Computed values

Q: What does r²SCAN give for the Y 3d core level of YWGe3 (space group P63/mmc) (reference: yttrium, in space group 194)?
A: The binding energy from the Fermi level is 157.35 eV, the binding energy shift is 1.55 eV, the initial state part of the shift is 1.39 eV and the screening part of the shift is 0.16 eV.

Task: estimate the r²SCAN result for the Ge(3d) photoemission peak of Hf$_2$Ge (space group I4/mcm) (reference: germanium, in space group 227).
Answer: binding energy from the Fermi level 28.33 eV, binding energy shift -1.03 eV, initial state part of the shift -0.86 eV and screening part of the shift -0.17 eV